DFT results

1. BaMn3O6 (C2/m): r2SCAN meta-GGA unit-cell volume (40 atoms) 459.6 Å³
2. NiZnF6 (R-3): r2SCAN+rVV10 cell volume V (hexagonal axes) 257.0 Å³, number of formula units Z 3, volume per atom 10.71 Å³